- Ta6FeC3S6 (C2/m): PBEsol+DMFT quasiparticle mass enhancement 1/Z 1.181
- C₃₄H₃₂CoN₆O₆ (P1̄): r2SCAN+rVV10 n-type DOS effective mass 5.3 m_0, conduction band effective density of states N_c at 300 K 3e+20 per cm³, energy offset of the next same-spin conduction band 1.13 eV, energy distance to the bottom of the conduction band of opposite spin 0.00 eV, density of states effective mass of holes 10 m_0, N_v at 300 K 7.9e+20 per cm³
- InSn2Sb (I-42d): r2SCAN+rVV10 mass density 5.59 g/cc, energy above the lowest-energy combination of other phases 114 meV atom⁻¹, atomization energy per atom 3.08 eV per atom, Fermi-level density of states 0.01 per eV per atom
- Mn₂Fe₅ (P1̄): r²SCAN mass density 7.46 g/cc, energy above the lowest-energy combination of other phases 112 meV atom⁻¹, atomization energy per atom 4.14 eV per atom, Fermi-level density of states 0.72 per eV per atom
- Co2RuSi2 (I4/mmm), -1% biaxial strain in the (001) plane: r²SCAN (remark: without LO-TO splitting) highest optical phonon frequency at Γ 529 cm^-1
- BaNpO₂(PO₄)·H₂O (P2₁/c): r2SCAN shifted to the HSE06 gap threshold energy for direct absorption of 1 per micrometer 4.16 eV, theoretical E_onset − E_g 0.07 eV, threshold energy for direct absorption of 10 per micrometer 6.32 eV, direct-transition absorption coefficient α(589 nm) 0.00 per μm, ideal PCE at 0.5 μm absorber thickness (direct transitions only) 0.0 %
- Sr₃O(CO₄) (I4/mcm), free carriers (electrons): HSE06 + SOC largest ratio of power factor to scattering time at 300 K 29 ×10¹⁰ W/(m K² s), largest ratio of power factor to scattering time at 600 K 48 ×10¹⁰ W/(m K² s), largest ratio of power factor to scattering time at 900 K 54 ×10¹⁰ W/(m K² s)
- dilute alloy of Hg in Ti: r²SCAN concentration derivative of the stacking fault energy -22.115 mJ/m² per at.%, stacking fault energy of the pure metal 349.498 mJ/m², solute relaxation volume 1.840 Å3
- SnB4O7 (Pmn21), In on Sn's site: HSE06 charge-state transition level (+1/0) referenced to the VBM 1.36 eV, charge-state transition level (+1/0) under the CBM 3.44 eV, charge-state transition level (0/-1) referenced to the VBM 2.15 eV, charge-state transition level (0/-1) under the CBM 2.64 eV
- Ba₂BiAs₂ (Immm): r2SCAN+rVV10 R(450 nm) 42 %, R(550 nm) 43 %, R(633 nm) 47 %, R(650 nm) 47 %
- TlAlSiO₄ (Pnma): r²SCAN effective mass of electrons 0.54 m_0
- InGa₅N₃As₃ (P3m1): PET-MAD-S 1.6 (machine-learned potential) mean atomic volume 17.3 Å^3/atom